formula  symmetry  theory  remark  result
C10H14MnN8O2  P-1  r2SCAN+rVV10  -  energy above hull (E_hull) 222 meV/atom; atomization energy per atom 4.67 eV per atom; calculated density 1.62 g/cm³
single-layer WS2–HfO1.22N0.52 interface  -  r²SCAN  a learned potential made the glass; this method failed its lab check  insulator density 9.632 g/cm³; electronic contribution to the insulator's dielectric constant 5.165